trigonal AgPdSn2 (space group P-3m1, #164) by PBEsol => unit cell volume (4 atoms) 83.99 Å³
rhombohedral O3Y2 (space group R-3c, #167) by PET-OMAD-S+D3(BJ) (machine-learned potential) => volume of the unit cell (hexagonal axes, 30 atoms) 420.0 Å³
rhombohedral HfNiO3 (space group R-3, #148) by PBE => unit cell volume (hexagonal axes, Z = 6) 343.5 Å³, volume per atom 11.45 Å³
MgInZr8Cu2 (space group I4/mmm) by HISS => cell volume V (Z = 2) 509.9 Å³
InGaAlAs3 (space group P3m1) by GFN1-xTB (tight binding) => unit-cell volume (Z = 2) 286.9 Å³
orthorhombic AlCsTe4Zn2 (space group C222, #21) by r2SCAN => unit cell volume 1055 Å³, number of atoms in the cell 32
Sc2IrIn8 (space group P4/mmm) by r2SCAN => volume of the conventional unit cell (Z = 1) 244.5 Å³
Sc3GaN4 (space group R-3m) by r2SCAN => volume of the conventional unit cell (hexagonal axes) 260.9 Å³, number of formula units Z 3
tetragonal O3PuTl (space group P4/mbm, #127) by r2SCAN => volume of the unit cell (10 atoms) 162.2 Å³, volume per atom 16.22 Å³
monoclinic Cr2K3P3S12 (space group P2_1/c, #14) by HSE06+D3 (remark: it relaxed far from the starting structure) => volume of the conventional unit cell (80 atoms) 1952 Å³, volume per atom 24.40 Å³
orthorhombic FeSbZr (space group Pnma, #62) by PBE => unit-cell volume 220.1 Å³, number of atoms in the cell 12
monoclinic BiBr2SbTe2 (space group Pm, #6) by rVV10 => unit cell volume 208.7 Å³, number of atoms in the cell 6